Simulation summary

Crystal & Space group & Method & Remark & Result \\
\hline
Al4 As5 In2 Sb1 & P3m1, no. 156 & MACE-MPA-0+D3(BJ) (machine-learned potential) & - & unit cell volume (Z = 1) 306.5 Å³ \\
Cr1 H2 K1 N2 & R-3m, no. 166 & r²SCAN & - & unit cell volume (hexagonal axes) 178.7 Å³; number of formula units Z 3 \\
iodine chloride & P2_1/c, no. 14 & r2SCAN-L & - & unit cell volume (Z = 8) 587.0 Å³; volume per atom 36.69 Å³ \\
yttrium antimonide (Y5Sb3) & P6_3/mcm, no. 193 & r²SCAN & - & unit cell volume 442.6 Å³; number of formula units Z 2 \\
lanthanum silver oxide (LaAg3O4) & Pm-3n, no. 223 & r²SCAN & - & unit cell volume (Z = 2) 228.7 Å³ \\
Ge4 S2 Se1 Te1 & Cm, no. 8 & PET-OMat-S (machine-learned potential) & doubtful: it relaxed to a cell whose proportions differ from the given one's by over 8% & unit cell volume 385.1 Å³; number of formula units Z 2 \\
cadmium gallium telluride & R-3m, no. 166 & rVV10 & - & unit cell volume (hexagonal axes) 691.5 Å³; number of atoms in the cell 21; volume per atom 32.93 Å³ \\
silicon ditelluride & P4_2/nmc, no. 137 & HSE06+D3 & - & unit cell volume 713.0 Å³; number of formula units Z 8; volume per atom 29.71 Å³ \\
molybdenum tetraphosphide & C2/c, no. 15 & r²SCAN & - & unit cell volume 325.6 Å³; number of formula units Z 4; volume per atom 16.28 Å³ \\
KIn6 intermetallic & Pm-3m, no. 221 & LDA & - & unit cell volume (Z = 1) 306.1 Å³ \\
lanthanum yttrium aluminum oxide (La2YAlO6) & R-3, no. 148 & SevenNet-l3i5 (machine-learned potential) & - & unit cell volume (hexagonal axes, Z = 3) 400.9 Å³ \\
Zn2MoO4(TeO3) & P21 & LAK & - & unit cell volume 320.1 Å³; number of atoms in the cell 22 \\